| crystal | symmetry | case | method | remark | result |
|---|---|---|---|---|---|
| CaSnO<sub>3</sub> (calcium metastannate) | Pnma, orthorhombic | point defect Sb<sub>Sn</sub> | HSE06 | further charges may be stable | (1+/0) CTL above the VBM 4.16 eV; donor ionization energy (1+/0) 0.02 eV |
| enargite-type copper(I) tetrathiophosphate | - | point defect Br<sub>S</sub>, 4b position, fractional coordinates 0.24, 0.67, 0.62 | HSE06 | - | (1+/0) CTL above the VBM 0.77 eV; donor ionization energy (1+/0) 1.47 eV; acceptor ionization energy (0/1-) 1.00 eV; (0/1-) CTL below the CBM 1.24 eV |
| monoclinic zirconium(IV) oxide | - | Ca<sub>Zr</sub>–F<sub>O</sub> pair | PBE0 | the host may rearrange around Ca_Zr–F_O(+1) | (1+/1-) CTL above the VBM 1.50 eV |
| Te<sub>3</sub>SeO<sub>8</sub> | P-1, triclinic | point defect S<sub>O</sub>, 2i Wyckoff site with reduced coordinates (0.32, 0.36, 0.07) | r2SCAN+rVV10 with HSE06 band edges | further charges may be stable | (4+/3+) CTL above the VBM 1.19 eV; (4+/3+) CTL below the CBM 2.77 eV; (3+/0) CTL above the VBM 1.24 eV; (3+/0) CTL below the CBM 2.72 eV; (0/2-) CTL above the VBM 2.61 eV; (0/2-) CTL below the CBM 1.36 eV |
| diopside (CaMgSi2O6) | C2/c | Mn on Mg's site | HSE06 | - | (2+/1+) CTL above the VBM 0.90 eV; (2+/1+) CTL below the CBM 6.11 eV; (1+/0) CTL above the VBM 2.52 eV; donor ionization energy (1+/0) 4.49 eV |
| Ca2SiS4 | Pnma | interstitial S | r2SCAN with HSE06 band edges | - | (2+/1+) CTL above the VBM 0.56 eV; (2+/1+) CTL below the CBM 3.69 eV; (1+/0) CTL above the VBM 0.82 eV; donor ionization energy (1+/0) 3.43 eV; (0/2-) CTL above the VBM 2.60 eV; (0/2-) CTL below the CBM 1.65 eV |
| Ca<sub>2</sub>ZnN<sub>2</sub> | I4/mmm, tetragonal | point defect Zn<sub>N</sub> | DD-RSH-CAM | further charges may be stable | (3+/1+) CTL above the VBM 0.99 eV; (3+/1+) CTL below the CBM 1.11 eV; (1+/0) CTL above the VBM 1.45 eV; donor ionization energy (1+/0) 0.65 eV |
| Ca<sub>2</sub>PdO<sub>4</sub> | Pbam, orthorhombic | point defect N<sub>O</sub>, on the 4g position, fractional coordinates 0.21, 0.05, 0 | r2SCAN with HSE06 band edges | - | acceptor ionization energy (0/1-) 1.94 eV; (0/1-) CTL below the CBM 0.50 eV |
| CuScHfS<sub>4</sub> | Imma, orthorhombic | point defect Nb<sub>Hf</sub> | r2SCAN with HSE06 band edges | - | (1+/0) CTL above the VBM 0.61 eV; donor ionization energy (1+/0) 0.29 eV |
| low clinoenstatite magnesium metasilicate | - | point defect Cl<sub>O</sub>, atomic position 4e: 0.13, 0.02, 0.74 | r2SCAN with HSE06 band edges | - | (1+/0) CTL above the VBM 5.35 eV; donor ionization energy (1+/0) 1.37 eV; acceptor ionization energy (0/1-) 5.43 eV; (0/1-) CTL below the CBM 1.29 eV |
| BaSi<sub>2</sub>O<sub>2</sub>N<sub>2</sub> | Pbcn, orthorhombic | point defect V<sub>N</sub> | HSE06 | - | (3+/2+) CTL above the VBM 0.65 eV; (3+/2+) CTL below the CBM 3.78 eV; (2+/1+) CTL above the VBM 2.26 eV; (2+/1+) CTL below the CBM 2.18 eV; (1+/0) CTL above the VBM 3.26 eV; donor ionization energy (1+/0) 1.18 eV |
| CaAgSb | Pnma, orthorhombic | point defect La<sub>Ca</sub> | DD-RSH-CAM | further charges may be stable | (1+/0) CTL above the VBM 0.40 eV; donor ionization energy (1+/0) 0.02 eV |
| cubic gallium monoarsenide | - | O<sub>As</sub>–Si<sub>Ga</sub> pair | r2SCAN | O_As–Si_Ga(-2) has rearranged away from the named sites | (0/2-) CTL above the VBM 0.94 eV |
| RbPaS<sub>3</sub> | Pm-3m, cubic | point defect S<sub>i</sub> | HSE06 | further charges may be stable | (0/2-) CTL above the VBM 1.71 eV; (0/2-) CTL below the CBM 0.42 eV |
| orthorhombic germanium(II) selenide | - | point defect O<sub>Se</sub> | HSE06 | - | (0/2-) CTL above the VBM 1.31 eV; (0/2-) CTL below the CBM 0.06 eV |
| MgHg2S3 | Imm2 | S vacancy, site 4d at 0 0.16 0.25 | r2SCAN+rVV10 with HSE06 band edges | - | (2+/0) CTL above the VBM 0.91 eV; (2+/0) CTL below the CBM 0.62 eV |